[r²SCAN] BaGeOF4 in Pbcm: hole effective mass along c = 0.68 mₑ, effective hole mass parallel to b = 28 mₑ